Computed values

Crystal & Symmetry & Method & Remark & Result \\
\hline
face-centered cubic aluminum & - & rSCAN & - & unit cell volume 63.99 Å³; number of atoms in the cell 4; volume per atom 16.00 Å³ \\
AlNiPtTi & F-43m, No. 216 & PET-OMat-S (machine-learned potential) & - & unit cell volume 226.6 Å³; number of formula units Z 4 \\
WTiGeC & P63mc, No. 186 & r²SCAN & - & unit cell volume 105.5 Å³; number of atoms in the cell 8 \\
Rh6NbTi5 & Immm, No. 71 & r²SCAN & - & unit cell volume (24 atoms) 355.7 Å³ \\
Cr4ScSb2 & P42nm, No. 102 & PBE & - & unit cell volume (Z = 2) 235.1 Å³; volume per atom 16.79 Å³ \\
Rh2Sn & P63/mmc & r²SCAN & - & unit cell volume 94.98 Å³; number of formula units Z 2 \\
PdZr2Si2 & Immm, No. 71 & PET-OMat-S (machine-learned potential) & - & unit cell volume 171.6 Å³; number of formula units Z 2 \\
In2Te5(I) & Cc & PET-MAD-S 1.6+D3(BJ) (machine-learned potential) & doubtful & unit cell volume (Z = 4) 967.5 Å³; volume per atom 34.55 Å³ \\